{"compound": "CdI2-type GeI₂", "method": "revPBE+D3", "unit-cell volume [Å³]": 103.2, "number of formula units Z": 1, "volume per atom [Å³]": 34.39}
{"compound": "cubic AlTi₄CuSe₈", "space_group": "F4̄3m", "method": "GGA-PBE", "volume of the conventional unit cell (Z = 4) [Å³]": 1210}
{"compound": "cubic SrGeO₃", "space_group": "Pm3̄m", "method": "r²SCAN", "volume of the unit cell [Å³]": 55.15, "number of formula units Z": 1}
{"compound": "tetragonal WTiN", "space_group": "P4/nmm", "method": "GGA-PBEsol", "unit cell volume (6 atoms) [Å³]": 70.44, "volume per atom [Å³]": 11.74}
{"compound": "tetragonal Fe₅TaTi₄", "space_group": "P4/mmm", "method": "EAM (force field)", "conventional cell volume (Z = 1) [Å³]": 140.2, "volume per atom [Å³]": 14.02}
{"compound": "tetragonal TiFeLaBaO₆", "space_group": "I4̄", "method": "MACE-MPA-0 (machine-learned potential)", "remark": "not the ground state", "conventional cell volume (Z = 2) [Å³]": 257.4, "volume per atom [Å³]": 12.87}
{"compound": "monoclinic Bi₄S₄ICl₃", "space_group": "Pm", "method": "SevenNet-0+D3(BJ) (machine-learned potential)", "conventional cell volume [Å³]": 316.9, "number of formula units Z": 1}
{"compound": "monoclinic WSc₂O₅", "space_group": "C2/m", "method": "r²SCAN", "conventional cell volume [Å³]": 370.6, "number of formula units Z": 4}
{"compound": "tetragonal ZnAuY₄", "space_group": "P4/mmm", "method": "WC", "unit cell volume [Å³]": 150.6, "number of formula units Z": 1}
{"compound": "rhombohedral FeAlO₃", "space_group": "R3c", "method": "LDA", "remark": "not the ground state", "cell volume (hexagonal axes) [Å³]": 270.3, "number of formula units Z": 6}
{"compound": "tetragonal In₂SbAs", "space_group": "P4̄m2", "method": "PET-MAD-S 1.6+D3(BJ) (machine-learned potential)", "unit cell volume [Å³]": 124.3, "number of atoms in the cell": 4}
{"compound": "cubic Ag", "space_group": "Fm3̄m", "method": "GGA-PBEsol", "cell volume V [Å³]": 66.48, "number of atoms in the cell": 4, "volume per atom [Å³]": 16.62}
{"compound": "monoclinic Co₄ZrCaSi₄", "space_group": "C2/m", "method": "GGA-PBEsol", "cell volume [Å³]": 274.6, "number of atoms in the cell": 20}
{"compound": "Sc3Si", "space_group": "Pm-3m", "method": "GGA-PBE", "volume of the conventional unit cell (4 atoms) [Å³]": 80.40}
{"compound": "ScTa(PO4)2(SO4)", "space_group": "Cc", "method": "r²SCAN", "volume of the unit cell (68 atoms) [Å³]": 990.1}
{"compound": "cubic PtCaB", "space_group": "P2₁3", "method": "GGA-PBE", "volume of the unit cell [Å³]": 205.7, "number of formula units Z": 4, "volume per atom [Å³]": 17.14}
{"compound": "β-HgCu₂I₄", "space_group": "I4̄2m", "method": "SevenNet-0 (machine-learned potential)", "unit cell volume [Å³]": 483.7, "number of atoms in the cell": 14, "volume per atom [Å³]": 34.55}
{"compound": "monoclinic CdCN₂", "space_group": "C2/m", "method": "LDA", "unit cell volume (Z = 2) [Å³]": 99.52, "volume per atom [Å³]": 12.44}
{"compound": "orthorhombic NaGe₃P₃", "space_group": "Pmc2₁", "method": "r2SCAN+rVV10", "cell volume V (14 atoms) [Å³]": 317.1}
{"compound": "CsRb2Ag3Bi2", "space_group": "R-3m", "method": "r²SCAN", "unit cell volume (hexagonal axes) [Å³]": 861.1, "number of formula units Z": 3}
{"compound": "rhombohedral InHgNi₃S₂", "space_group": "R3̄m", "method": "r²SCAN", "unit cell volume (hexagonal axes, Z = 3) [Å³]": 342.5}
{"compound": "rhombohedral In₂Hf₂N", "space_group": "R3̄m", "method": "r²SCAN", "unit-cell volume (hexagonal axes) [Å³]": 279.7, "number of formula units Z": 3}
{"compound": "hexagonal ZnAg₃", "space_group": "P6₃/mmc", "method": "r2SCAN+SOC", "cell volume V (Z = 2) [Å³]": 131.5}
{"compound": "triclinic MoVEu₂O₆", "space_group": "P1̄", "method": "r2SCAN+U", "unit cell volume (Z = 1) [Å³]": 121.6, "volume per atom [Å³]": 12.16}
{"compound": "InGaO2", "space_group": "Pbca", "method": "r²SCAN", "cell volume [Å³]": 954.2, "number of formula units Z": 16}
{"compound": "monoclinic VCeOSe₂", "space_group": "C2/m", "method": "r²SCAN", "conventional cell volume (20 atoms) [Å³]": 374.8}
{"compound": "monoclinic Sr₂SiO₄", "method": "SevenNet-0+D3(BJ) (machine-learned potential)", "unit cell volume (28 atoms) [Å³]": 394.1, "volume per atom [Å³]": 14.08}
{"compound": "InZr2TiN5", "space_group": "Pnma", "method": "r²SCAN", "cell volume V [Å³]": 501.5, "number of atoms in the cell": 36, "volume per atom [Å³]": 13.93}
{"compound": "tetragonal Sn₂CrO₆", "space_group": "P4₂/mnm", "method": "GGA-PBEsol", "unit cell volume [Å³]": 202.4, "number of formula units Z": 2}
{"compound": "AgPd(IO3)3", "space_group": "P-1", "method": "HSE", "remark": "it relaxed far from the starting structure", "unit-cell volume (Z = 2) [Å³]": 469.6}
{"compound": "B3 AlSb", "method": "MS2", "cell volume V (Z = 4) [Å³]": 234.1}
{"compound": "cubic Bi₂Ca₂O₇", "space_group": "Fd3̄m", "method": "r²SCAN", "volume of the conventional unit cell [Å³]": 1248, "number of formula units Z": 8}